First-principles data

[r2SCAN+U+rVV10] Cr₃SeI₆Br (P3m1, trigonal): convex hull distance ΔE_hull = 34 meV atom⁻¹, ρ_calc = 5.31 g/cm³, energy of formation including the spin-orbit interaction = -0.599 eV/atom
[r2SCAN+rVV10] ordered Ba₀.₈Sr₀.₂Te (R-3m, rhombohedral), temp. 300 K: lattice thermal conductivity κ_L in the a direction = 6.1 W/(m K), LTC along the b-axis = 6.1 W/(m K), lattice thermal conductivity κ_l in the c direction = 6.0 W/(m K)